Simulation summary

ordered ferroelectric Hf₀.₅Zr₀.₅O₂, Zn diffusing interstitially, 2+ charge state
functional: HSE06
remark: this method missed its lab check
migration barrier along [1 0 0]: 1.62 eV

lanthanum aluminum oxide LaAlO₃ (C2/c, no. 15)
functional: revTPSS
remark: doubtful: it includes the strain energy of another functional's geometry
ΔHf: -3.22 eV atom⁻¹
measured: La2Al2O6 (R-3c): formation enthalpy -3588 kJ/mol (298 K)

Mn₄Al₃ intermetallic (C2/m, no. 12)
functional: r2SCAN
atomic volume: 14.4 Å³/atom

Ni5Sn (Cmmm)
functional: r2SCAN
bulk modulus B0: 188 GPa

Nb7W (I4/mmm)
functional: PET-OMat-S (machine-learned potential)
ΔHf: 0.00 eV atom⁻¹

BiZn₂SbO₆ (R3̄, no. 148)
functional: PBEsol
ΔHf: -1.44 eV atom⁻¹

amorphous Hf58Al37Y5 oxide
functional: r2SCAN with HSE06's shift
remark: a learned potential made the glass
theoretical Tauc-plot optical bandgap: 5.685 eV
optical constant n at 633 nm: 1.960

ZrNiIrSn intermetallic (F4̄3m, no. 216)
functional: r2SCAN
unscreened plasma energy of the conduction electrons: 3.80 eV
lowest plasmon frequency: 15.65 eV
solar absorptance of an opaque sample: 52 %
VLT (10 nm film): 26 %
avg. Im ε_inter for λ from 800 to 2500 nm: 17

cobalt indium tin sulfide Co₃InSnS₂ (R3̄m, no. 166), temperature: 300
functional: Boltzmann equation in r2SCAN
average κL (r2SCAN, 300 K): 5.5 W m-1 K-1
lowest principal lattice thermal conductivity at 300 K from the phonon Boltzmann equation with r2SCAN force constants: 3.66 W m-1 K-1
κph anisotropy ratio (max/min, 300 K, r2SCAN-BTE): 1.75
mean fractional phonon linewidth ⟨Γ/ω⟩ at T = 300 K from r²SCAN: 1.5 %
fraction of the phonon thermal conductivity carried by interband tunneling at 300 K (r2SCAN BTE): 2.69 %

CaPdIn₂ intermetallic (Cmcm, no. 63)
functional: r2SCAN
ħω_p: 4.78 eV
rms electron group velocity at EF: 7.04 ×10⁵ m/s
λ × ρ0: 16.0 ×10⁻¹⁶ Ω m²
lowest Drude plasma frequency: 4.12 eV
Drude plasma energy (maximum over directions): 5.36 eV
ρ × λ (best axis): 13.4 ×10⁻¹⁶ Ω m²

MgGeSb2 (I-42d), holes
functional: HSE06+SOC
maximum PF/τ at 300 K: 4.5 ×10¹⁰ W/(m K² s)
maximum PF/τ at 600 K: 14 ×10¹⁰ W/(m K² s)
maximum PF/τ at 900 K: 26 ×10¹⁰ W/(m K² s)

Ba₈GaSn₂ intermetallic (C2/m, no. 12)
functional: r2SCAN
logarithmic derivative of the magnetic moment with respect to volume: 0.43
bulk modulus: 15.8 GPa

yttrium rhodium phosphide YRh₃P (I4mm, no. 107)
functional: r2SCAN
remark: metallic, and in good metals electrons carry most of the heat
κe at 300 K (Wiedemann–Franz, PBEsol): 28 W m-1 K-1
Pugh's ratio B/G: 3.19
vl: 5.43 km s⁻¹
sound velocity vT (shear mode): 2.55 km s⁻¹
Debye velocity: 2.87 km s⁻¹
Debye temperature (ΘD): 337 K
minimum lattice thermal conductivity: 0.91 W m-1 K-1

KPO₃NH₃ (P2₁/c, no. 14)
functional: r2SCAN
atomic volume: 12.0 Å³/atom

yttrium bismuth bromide YBiBr₆ (C2, no. 5)
functional: r2SCAN+rVV10
m* of holes at 2° from the normal to (100): 1.3 m₀
mh* (2° from c): 2.4 m₀
hole effective mass along b: 3.0 m₀

Bi(011̄2) on a P₂O₅(100) substrate
functional: r2SCAN+rVV10
remark: this method failed a lab check: work of separation
interface separation energy: 0.138 J/m2